Simulation summary

| Crystal | Space group | Case | Functional | Remark | Result |
|---|---|---|---|---|---|
| magnesium thioindate | Imma, no. 74 | - | HSE06+D3 | in the model cell's axes, which needn't be the real crystal's | elastic constant C11 139 GPa; elastic constant C12 43.3 GPa; elastic constant C13 71.7 GPa; elastic constant C33 104 GPa; elastic constant C44 43.4 GPa; elastic constant C66 16.0 GPa |
| tricopper silicide | Fm-3m, no. 225 | on the lattice of Fe3Si | PET-OMat-S (machine-learned potential) | - | elastic constant C11 218.3 GPa; elastic constant C12 232.8 GPa; elastic constant C44 128.5 GPa |
| inverse spinel diiron nickel tetraoxide | Imma, no. 74 | - | RPBE | in the model cell's axes, which needn't be the real crystal's | elastic constant C11 249 GPa; elastic constant C12 102 GPa; elastic constant C13 120 GPa; elastic constant C33 223 GPa; elastic constant C44 65.7 GPa; elastic constant C66 49.1 GPa |
| sodium tetrahydridoborate | P42/nmc, no. 137 | - | DFT-PBE | in the model cell's axes, which needn't be the real crystal's | elastic constant C11 36.0 GPa; elastic constant C12 6.4 GPa; elastic constant C13 12.3 GPa; elastic constant C33 38.7 GPa; elastic constant C44 9.2 GPa; elastic constant C66 5.7 GPa |
| Hg3PdGa2Al3 | P-62m, no. 189 | - | DFT-PBEsol | - | elastic constant C11 91.99 GPa; elastic constant C12 75.91 GPa; elastic constant C13 70.43 GPa; elastic constant C33 71.72 GPa; elastic constant C44 -5.11 GPa |
| HfTiAs | I4/mmm, no. 139 | 1 + 1 superlattice | PET-OMAD-S (machine-learned potential) | - | elastic constant C11 158.5 GPa; elastic constant C12 107.2 GPa; elastic constant C13 77.52 GPa; elastic constant C33 244.6 GPa; elastic constant C44 -0.55 GPa; highest phonon frequency at q = 0 for the cell used in the calculation 260.7 1/cm |
| Cu4N | Pm-3m, no. 221 | on the lattice of Co4N | DFT (r2SCAN) | doubtful: two programs disagree under PBEsol | elastic constant C11 433.4 GPa |
| CaSiAs2 | I-42d, no. 122 | - | DFT-PBEsol | doubtful: the cell is unstable against strain in DFT | elastic constant C11 123.8 GPa; elastic constant C12 49.57 GPa; elastic constant C13 35.25 GPa; elastic constant C33 41.21 GPa; elastic constant C44 15.92 GPa |
| SnHgZn2S4 | I-42m, no. 121 | - | MACE-MPA-0 (machine-learned potential) | - | elastic constant C11 55.34 GPa; elastic constant C12 40.36 GPa; elastic constant C13 42.40 GPa; elastic constant C33 70.85 GPa; elastic constant C44 -20.26 GPa |
| TiRhPtZn | I-4m2, no. 119 | - | MACE-MPA-0 (machine-learned potential) | - | elastic constant C11 279.9 GPa; elastic constant C12 90.35 GPa; elastic constant C13 161.5 GPa; elastic constant C33 271.6 GPa; elastic constant C44 78.13 GPa; highest phonon frequency at q = 0 for the cell used in the calculation 260.3 1/cm |
| ZnGeSi2N4 | I-4 | - | PET-OMat-S (machine-learned potential) | - | elastic constant C11 249.6 GPa; elastic constant C12 109.0 GPa; elastic constant C13 137.1 GPa; elastic constant C33 196.6 GPa; elastic constant C44 -99.58 GPa |
| Ba2Fe2OSe2Br2 | I4/mmm, no. 139 | - | DFT (r2SCAN) | doubtful: the cell is unstable against strain in DFT | elastic constant C11 61.19 GPa; elastic constant C12 82.70 GPa; elastic constant C13 28.87 GPa; elastic constant C33 84.23 GPa; elastic constant C44 26.16 GPa |
| LiSrZrAu | F-43m, no. 216 | - | DFT-PBEsol | doubtful: the cell is unstable against strain in DFT | elastic constant C11 86.08 GPa; elastic constant C12 43.55 GPa; elastic constant C44 -38.75 GPa |
| ZnWO4 | P2/c | - | BLYP | from a calculation that gave no moduli | elastic constant C11 188 GPa; elastic constant C12 54.3 GPa; elastic constant C13 98.2 GPa; elastic constant C33 255 GPa; elastic constant C44 40.8 GPa; elastic constant C66 1.7 GPa |
| CClN | I4mm | - | rVV10 | - | elastic constant C11 6.37 GPa; elastic constant C12 8.24 GPa; elastic constant C13 1.46 GPa; elastic constant C33 63.47 GPa; elastic constant C44 -1.43 GPa |
| FeGe(OH)6 | P1, no. 1 | - | PBE0 | in the model cell's axes, which needn't be the real crystal's | elastic constant C11 155 GPa; elastic constant C12 36.5 GPa; elastic constant C13 39.6 GPa; elastic constant C33 169 GPa; elastic constant C44 40.0 GPa; elastic constant C66 42.9 GPa |